BiLa₂O₂ in I4/mmm / LDA / unit cell volume (10 atoms): 223.1 Å³